Simulation summary

C6H12Ga4O18P6 (space group P-1, No. 2) / r2SCAN+rVV10 / elastic constant C24 0.6 GPa / elastic constant C25 4.1 GPa / elastic constant C26 5.1 GPa / elastic constant C34 6.1 GPa / elastic constant C35 20.4 GPa / elastic constant C36 -0.3 GPa
IrRhNi2 (space group Cm, No. 8) / r²SCAN / elastic constant C46 30.3 GPa
RbCaCuH4 (space group P21/m) / r²SCAN / elastic constant C44 10.6 GPa / elastic constant C55 5.7 GPa / elastic constant C66 19.0 GPa / elastic constant C15 -5.1 GPa / elastic constant C25 0.4 GPa / elastic constant C35 -6.8 GPa
Li4SeS (space group P4/mmm, No. 123) / r²SCAN / elastic constant C11 81.4 GPa / elastic constant C12 15.8 GPa / elastic constant C13 18.5 GPa / elastic constant C33 79.2 GPa / elastic constant C44 32.4 GPa / elastic constant C66 30.1 GPa